Computed values

Al₅CoTe₃O₁₈ (C2/m, no. 12)
functional: r²SCAN
net magnetic moment: 0.00 μB per formula unit

cubic sodium tantalate
functional: rev-vdW-DF2
net magnetic moment: 0.00 μB per formula unit

Au₂CsP (P4/nmm, no. 129)
functional: r²SCAN+rVV10
net magnetic moment: 0.00 μB per formula unit

Ba2MnReO6 (Fm-3m)
functional: PBE+U
net magnetic moment: 4.0 μB per formula unit

Mg₂Ba₃Sb₂Te₂ (R3̄m, no. 166)
functional: HSE06
net magnetic moment: 0.00 μB per formula unit

full-Heusler SnHfNi₂ (Fm3̄m, no. 225)
functional: GGA-PBEsol
net magnetic moment: 0.00 μB per formula unit

TaMnO₄ (I4₁md, no. 109)
functional: HSE06
net magnetic moment: 0.00 μB per formula unit

Bi₂Hg₄Rb₃ (C2/m, no. 12)
functional: r²SCAN+rVV10
net magnetic moment: 0.00 μB per formula unit

Mo₂Sb₂O₁₁ (P1̄, no. 2)
functional: r²SCAN
net magnetic moment: 0.00 μB per formula unit

MnNiSb₂O₈ (Cmmm, no. 65)
functional: GGA-PBEsol
remark: another spin order may be lower
net magnetic moment: 4.96 μB per formula unit

CoLa₂Cs₂S₅ (R3m, no. 160)
functional: r²SCAN+rVV10
net magnetic moment: 0.00 μB per formula unit

Mo₂TaTe₅I (Pmmn, no. 59)
functional: r²SCAN+rVV10
net magnetic moment: 0.00 μB per formula unit

CuMn₃As₂ (P4mm, no. 99)
functional: LDA
remark: another spin order may be lower
net magnetic moment: 7.03 μB per formula unit

SnFe₅ (Cmmm, no. 65)
functional: WC
net magnetic moment: 11.78 μB per formula unit

PtEuSb (Pnma, no. 62)
functional: PBE+U
net magnetic moment: 0.00 μB per formula unit

Co₇Ge (Pmm2, no. 25)
functional: MS1
net magnetic moment: 11.38 μB per formula unit

BePtCa (P2₁3, no. 198)
functional: r²SCAN
net magnetic moment: 0.00 μB per formula unit

TbNaSe₂ (I4₁/amd, no. 141)
functional: rev-vdW-DF2
remark: 4f moments left out
net magnetic moment: 0.00 μB per formula unit

CoFe₃B₃ (Pmc2₁, no. 26)
functional: r²SCAN
remark: the magnetic order is undecided
net magnetic moment: 7.39 μB per formula unit

Rb₃CsO₂ (P4̄m2, no. 115)
functional: r²SCAN+rVV10
net magnetic moment: 0.00 μB per formula unit

CuNiCo₅ (I4mm, no. 107)
functional: TM
remark: another spin order may be lower
net magnetic moment: 9.09 μB per formula unit

Pt₂NiMg (P4/mmm, no. 123)
functional: r²SCAN
net magnetic moment: 0.00 μB per formula unit

Ga2SiI8 (C2/m)
functional: r²SCAN+rVV10
net magnetic moment: 0.00 μB per formula unit

Co2Rh3Pt2 (C2/m)
functional: r²SCAN+rVV10
remark: another spin order may be lower
net magnetic moment: 6.73 μB per formula unit

Ta₃NpO₁₀ (Fddd, no. 70)
functional: r²SCAN
net magnetic moment: 0.00 μB per formula unit

D03 GaFe₃
functional: r²SCAN
net magnetic moment: 2.13 μB per formula unit

MnCuK₂F₆ (Fm3̄m, no. 225)
functional: GGA-PBE
remark: another spin order may be lower
net magnetic moment: 4.0 μB per formula unit

Co₂Ta (C2/m, no. 12)
functional: optB86b-vdW
net magnetic moment: 0.14 μB per formula unit

BeNi₂Si (Fm3̄m, no. 225)
functional: GGA-PBE
net magnetic moment: 0.00 μB per formula unit

MnP-type palladium monosilicide
functional: r²SCAN
net magnetic moment: 0.00 μB per formula unit

Al₃Ru₄Ta (Im3̄m, no. 229)
functional: r²SCAN
net magnetic moment: 0.00 μB per formula unit

τ-boride Al₂Co₂₁B₆
functional: r²SCAN
net magnetic moment: 26.04 μB per formula unit